Within r2SCAN meta-GGA, MgTiAuZn (space group F-43m) is found to have an energy above hull of 98 meV/atom, a cohesive energy of 3.17 eV/atom, a states at Fermi level of 0.52 per eV per atom, an unenhanced Sommerfeld coefficient of 4.88 mJ/(mol K²), a density of 8.43 g/cm³ and a formation energy with spin-orbit coupling of -0.365 eV/atom.
Within r2SCAN+rVV10, InSn2Se4 (space group I-42d) is found to have an energy above hull of 71 meV/atom, a cohesive energy of 3.38 eV/atom, a states at Fermi level of 0.25 per eV per atom, an unenhanced Sommerfeld coefficient of 4.13 mJ/(mol K²), a density of 5.67 g/cm³ and a formation energy with spin-orbit coupling of -0.464 eV/atom.
W₅P₄ (space group I4/m) was studied in r2SCAN meta-GGA, where its energy above hull equals 20 meV/atom, its cohesive energy equals 6.29 eV/atom, its states at Fermi level equals 0.31 per eV per atom, its unenhanced Sommerfeld coefficient equals 6.57 mJ/(mol K²), its density equals 12.28 g/cm³ and its formation energy with spin-orbit coupling equals -0.332 eV/atom.
Hf4ZnGe (space group P4/mcc) was studied in r2SCAN meta-GGA, where its energy above hull equals 41 meV/atom, its cohesive energy equals 5.55 eV/atom, its states at Fermi level equals 0.87 per eV per atom, its unenhanced Sommerfeld coefficient equals 12.24 mJ/(mol K²), its density equals 12.23 g/cm³ and its formation energy with spin-orbit coupling equals -0.419 eV/atom.